1. LiBiF₆ (R3̄): r2SCAN+rVV10 net moment 0.00 μB/formula unit
2. BaEuIrZn₆ (P3m1): PBEsol (remark: another spin order may be lower) net moment 6.94 μB/formula unit
3. La₂Mn₆Rh₇SbO₂₄ (P1̄): HSE06 (remark: the magnetic order is undecided) net moment 6.0 μB/formula unit
4. MnMg₃Se₄ (P4̄2m): r2SCAN net moment 0.00 μB/formula unit